Compound	Symmetry	Functional	Result
NbW2S5Se	No. 156	rev-vdW-DF2	conventional cell volume (9 atoms) 167.2 Å³; volume per atom 18.58 Å³
Pd2B	No. 58	BEEF-vdW	volume of the conventional unit cell 78.74 Å³; number of atoms in the cell 6
Cu2SiS3	No. 44	r²SCAN+D4	cell volume V 206.6 Å³; number of formula units Z 2
PbFCl-type BaFCl	-	GGA-PBE	volume of the conventional unit cell 145.0 Å³; number of atoms in the cell 6
K2SnO2	No. 60	r²SCAN	cell volume 876.8 Å³; number of atoms in the cell 40
Ti4Fe3Pd	No. 123	SevenNet-0 (machine-learned potential)	unit cell volume 109.6 Å³; number of atoms in the cell 8; volume per atom 13.70 Å³
Ca2TiReO6	No. 225	GGA-PBEsol	unit cell volume 466.8 Å³; number of formula units Z 4; volume per atom 11.67 Å³
Ca2Rh2In	No. 71	r²SCAN	unit cell volume (10 atoms) 219.2 Å³
Bi2CoSnO6	No. 14	r²SCAN+U+rVV10	unit cell volume 1051 Å³; number of formula units Z 8
Ta9Nb2	No. 12	r²SCAN+SOC	conventional cell volume 397.2 Å³; number of atoms in the cell 22
Ca2Ag3GaGe4	No. 115	r²SCAN	cell volume V (10 atoms) 204.0 Å³
SrHfSnS4	No. 62	r²SCAN+rVV10	volume of the unit cell (Z = 4) 645.7 Å³; volume per atom 23.06 Å³